Computed values

crystal & space group & system & method & remark & result \\
\hline
K4BeP2 & R-3m & interstitial P & r²SCAN+rVV10 with HSE06 band edges & further charges may be stable & unpaired electron number in the q = 0 state 1 \\
AlSiSe3 & P-31m, trigonal & Sb replacing Se (SbSe) & r²SCAN+rVV10 with HSE06 band edges & - & unpaired electron number in the q = +1 state 0.00; unpaired electron number in the q = 0 state 1; unpaired electron number in the q = -1 state 0.00 \\